[r2SCAN+rVV10 shifted to the HSE06 gap] Ba2HfMgS5 in Cmc2_1, orthorhombic: refractive index extrapolated to infinite wavelength = 2.34, high-frequency dielectric constant ε_∞ = 5.49, refractive index at 589 nm = 2.49, optical birefringence (λ → ∞) = 0.127, optical anisotropy Δn (589 nm) = 0.181, direct absorption onset at α = 1 μm⁻¹ = 2.66 eV
[r2SCAN+rVV10 shifted to the HSE06 gap] MnIrO6 in C2: refractive index extrapolated to infinite wavelength = 3.23, high-frequency dielectric constant ε_∞ = 10.5, refractive index at 589 nm = 3.98, optical birefringence (λ → ∞) = 0.765, optical anisotropy Δn (589 nm) = 0.903, direct absorption onset at α = 1 μm⁻¹ = 1.61 eV
[r2SCAN shifted to the HSE06 gap] NaHg2GaF8 in P2/m: refractive index extrapolated to infinite wavelength = 1.56, high-frequency dielectric constant ε_∞ = 2.43, refractive index at 589 nm = 1.58, optical birefringence (λ → ∞) = 0.037, optical anisotropy Δn (589 nm) = 0.040, ν_d = 43
[r2SCAN+rVV10 shifted to the HSE06 gap] C16H17N5O2 in Cc, monoclinic: refractive index extrapolated to infinite wavelength = 1.81, high-frequency dielectric constant ε_∞ = 3.26, refractive index at 589 nm = 1.88, optical birefringence (λ → ∞) = 0.229, optical anisotropy Δn (589 nm) = 0.287, ν_d = 13